Simulation summary

Compound  Symmetry  System  Method  Remark  Formation energy with Fermi level in mid gap [eV]
zinc-blende InAs  F-43m  Zr on In's site, in the growth that favours it most  r2SCAN+rVV10 with HSE06 band edges  further charges may be stable  1.38
SrCu<sub>2</sub>GeSe<sub>4</sub>  #40  Ge<sub>Cu</sub>, in the growth that favours it most  r2SCAN with HSE06 band edges  further charges may be stable  1.34
LaBiCu2O2Se2  P4mm  F on Se's site, site 1b at 0.5 0.5 0.82, in the growth that favours it most  r2SCAN with HSE06 band edges  -  1.47
calcium aluminum oxide (Ca<sub>11</sub>Al<sub>14</sub>O<sub>32</sub>)  #5  Ca<sub>Al</sub>, site 4c at 0.02 0.13 0.29, in the growth that favours it most  r2SCAN with HSE06 band edges  further charges may be stable  2.79
yttrium silver selenide (YAgSe<sub>2</sub>)  #19  H<sub>i</sub>, in the growth that favours it most  r2SCAN with HSE06 band edges  -  1.71
Mg6SeS5  C2/m  Li on Mg's site, site 4i at 0.26 0 0.75, in the growth that favours it most  r2SCAN with HSE06 band edges  further charges may be stable  -0.20
Ba2MgC6O6N6  R-3  Li on Mg's site, in equilibrium with the phases into which the crystal would decompose  r2SCAN with HSE06 band edges  further charges may be stable  0.82
dicalcium aluminate  #69  Si<sub>Al</sub>, site 8g at 0.32 0 0, in the growth that favours it most  r2SCAN with HSE06 band edges  further charges may be stable  -0.09
MgZnTeSe  #160  Pm<sub>Zn</sub>, in the growth that favours it most  r2SCAN+rVV10 with HSE06 band edges  further charges may be stable  1.90
Ge<sub>2</sub>SeS  #26  Ga<sub>Ge</sub>, site 2b at 0.5 0.36 0.25, in the growth that favours it most  r2SCAN+rVV10 with HSE06 band edges  -  0.89
BiSnBS<sub>4</sub>  #4  Be<sub>B</sub>, in the growth that favours it most  r2SCAN+rVV10 with HSE06 band edges  further charges may be stable  1.01
β-thallium tellurite  -  Cr<sub>Te</sub>, in the growth that favours it most  r2SCAN+rVV10 with HSE06 band edges  -  1.39
β-Li3PO4  Pmn21  interstitial Li, in the growth that favours it most  r2SCAN with HSE06 band edges  further charges may be stable  0.58
bismuth tantalate  #52  Cl<sub>O</sub>, site 8e at 0.14 0.7 0.01, in the growth that favours it most  r2SCAN with HSE06 band edges  further charges may be stable  1.03
MgGa<sub>2</sub>GeN<sub>4</sub>  #121  Zn<sub>Ga</sub>, in the growth that favours it most  r2SCAN with HSE06 band edges  further charges may be stable  1.56
sinnerite (Cu<sub>6</sub>As<sub>4</sub>S<sub>9</sub>)  -  F<sub>S</sub>, site 1a at 0.25 0.49 1.01, in the growth that favours it most  r2SCAN with HSE06 band edges  further charges may be stable  1.25
zinc antimonate  #136  V<sub>O</sub>, site 4f at 0.31 0.31 0, in the growth that favours it most  r2SCAN with HSE06 band edges  -  0.16
potassium cadmium oxide (K<sub>2</sub>CdO<sub>2</sub>)  #60  V<sub>O</sub>, in the growth that favours it most  r2SCAN with HSE06 band edges  further charges may be stable  0.40
lanthanum copper sulfide (LaCuS<sub>2</sub>)  #14  Cu<sub>La</sub>, in the growth that favours it most  r2SCAN with HSE06 band edges  -  0.93
yttrium scandium indium selenide (YSc<sub>2</sub>In<sub>3</sub>Se<sub>6</sub>)  #12  N<sub>Se</sub>, site 8j at 0.24 0.17 0.21, in the growth that favours it most  r2SCAN+rVV10 with HSE06 band edges  -  0.64
lanthanum gallium oxide (La<sub>3</sub>GaO<sub>6</sub>)  #36  La<sub>Ga</sub>, in the growth that favours it most  r2SCAN with HSE06 band edges  -  1.45
Cd<sub>2</sub>SeS  #156  N<sub>S</sub>, in the growth that favours it most  r2SCAN+rVV10 with HSE06 band edges  -  2.96
Sn<sub>3</sub>TeSe<sub>8</sub>  #166  F<sub>Se</sub>, site 18h at 0.16 0.84 0.08, in the growth that favours it most  r2SCAN+rVV10 with HSE06 band edges  -  0.29
silver gallium aluminum oxide (Ag<sub>2</sub>GaAlO<sub>4</sub>)  #164  N<sub>O</sub>, site 2d at 1/3 2/3 0.08, in equilibrium with the phases into which the crystal would decompose  r2SCAN with HSE06 band edges  further charges may be stable  4.56
zinc-blende beryllium sulphide  -  Ga<sub>Be</sub>, in the growth that favours it most  r2SCAN with HSE06 band edges  further charges may be stable  0.46
indium gallium aluminum antimonide (InGaAlSb<sub>3</sub>)  #44  Ni<sub>Ga</sub>, in the growth that favours it most  r2SCAN+rVV10 with HSE06 band edges  -  1.69
lithiowodginite (LiTa<sub>3</sub>O<sub>8</sub>)  -  Li<sub>Ta</sub>, site 8f at 0.24 0.09 0.75, in the growth that favours it most  r2SCAN with HSE06 band edges  -  3.18
dolomite (calcium magnesium carbonate)  -  Pm<sub>Ca</sub>, in the growth that favours it most  r2SCAN with HSE06 band edges  -  0.69
BiGaTeO<sub>6</sub>  #149  Sn<sub>Bi</sub>, in the growth that favours it most  r2SCAN with HSE06 band edges  further charges may be stable  1.95
lithium triniobate  #63  Ni<sub>Li</sub>, in the growth that favours it most  r2SCAN with HSE06 band edges  further charges may be stable  -0.34
AgCuGeSe<sub>3</sub>  #9  V<sub>Ag</sub>, in the growth that favours it most  r2SCAN with HSE06 band edges  -  0.54
CdZnS2  P-4m2  Zn vacancy, in the growth that favours it most  r2SCAN with HSE06 band edges  further charges may be stable  1.80